Computed values

At the r2SCAN + spin-orbit coupling level, Rb3VF6 (space group C2/m) shows a spin part of the magnetisation of 0.13 T.
According to r2SCAN+U, TiCr2La2BaO9 (space group Cmmm) has a compression modulus of 191 GPa.